First-principles data

At the DFT (r2SCAN) level, CoMn3Sc2 (C2/m) shows a cell volume (12 atoms) of 185.5 Å³ and a volume per atom of 15.46 Å³.

At the SevenNet-0 (machine-learned potential) level, Cu2HPTe4 (P1) shows a cell volume V (8 atoms) of 200.2 Å³.

At the revTPSS level, chalcanthite (CuSO4·5H2O) shows a unit cell volume of 378.8 Å³, a number of atoms in the cell of 42 and a volume per atom of 9.020 Å³.

According to DFT-PBEsol, AgCl (F-43m) has a volume of the conventional unit cell (8 atoms) of 204.2 Å³.

At the hybrid DFT (HSE06) level, BeNa2S2 (Ibam) shows a volume of the unit cell (Z = 4) of 367.6 Å³.

According to DFT (r2SCAN), AlPd4Ti3 (Pmma) has a cell volume (16 atoms) of 243.8 Å³.

According to PET-OMat-S (machine-learned potential), Zn4AgAuCu (P2/m) has a cell volume of 226.3 Å³ and a number of formula units Z of 2.

According to r2SCAN+rVV10, CsAsCl4 (P21) has a unit-cell volume of 378.7 Å³, a number of formula units Z of 2 and a volume per atom of 31.56 Å³.

At the DFT (r2SCAN) level, NbSnHTe (R3m) shows a volume of the unit cell (hexagonal axes) of 244.9 Å³ and a number of formula units Z of 3.

According to DFT (r2SCAN), IrLaSr2 (P3m1) has a unit cell volume of 164.1 Å³, a number of formula units Z of 1 and a volume per atom of 41.03 Å³.

According to DFT (r2SCAN), HfZr4N (P63/mmc) has a volume of the unit cell of 237.1 Å³ and a number of atoms in the cell of 12.

According to hybrid DFT (HSE06), Zn7MgSi4 (P-43m) has a unit cell volume of 211.6 Å³, a number of formula units Z of 1 and a volume per atom of 17.63 Å³.